Simulation summary

Formula, Space group, Functional, Number density of carriers of each sign without doping at 900 K [per cm³]
Sr6GaN5, P63/mcm, HSE06 + SOC, 1.1e+17